r²SCAN predicts that Sr2Rh2Cd in No. 71 has a resistivity times mean free path along worst axis of 29.6 ×10⁻¹⁶ Ω m².
r²SCAN predicts that Hf3PdAl3Si2 in P-62m has a resistivity times mean free path along worst axis of 20.2 ×10⁻¹⁶ Ω m².
r²SCAN gives CrSn2Se4 in No. 55 a resistivity times mean free path along worst axis of 77.8 ×10⁻¹⁶ Ω m² and a spin polarisation of current of -6 %.
r²SCAN+rVV10 predicts that TiAsSe4 in C2/m has a resistivity times mean free path along worst axis of 76.9 ×10⁻¹⁶ Ω m².